Calculated properties

| compound | space group | functional | remark | result |
|---|---|---|---|---|
| KZnCoH₆ | P312 | r2SCAN | - | volume of the unit cell 95.59 Å³; number of atoms in the cell 9; volume per atom 10.62 Å³ |
| HgKr₃ | P6₃/mmc | r2SCAN+rVV10 | - | unit cell volume 338.3 Å³; number of atoms in the cell 8 |
| CuInO2 | P4mm | PBEsol | - | unit cell volume (Z = 1) 47.78 Å³ |
| RbGdS₄ | P4/nbm | r2SCAN | - | volume of the unit cell (12 atoms) 297.2 Å³; volume per atom 24.77 Å³ |
| ScMgNiIn | F-43m | HSE06 | - | unit cell volume (Z = 4) 277.3 Å³ |
| AlRu₂B₂ | P4/mbm | MACE-MPA-0 (machine-learned potential) | doubtful: it relaxed to a cell whose proportions differ from the given one's by over 8% | unit-cell volume 101.2 Å³; number of formula units Z 2; volume per atom 10.12 Å³ |
| YbBiO₄ | I4₁/amd | r2SCAN | - | conventional cell volume 356.8 Å³; number of atoms in the cell 24 |
| Cd₂Zn₃STe₄ | R3m | PBEsol | - | unit cell volume (hexagonal axes) 854.6 Å³; number of formula units Z 3 |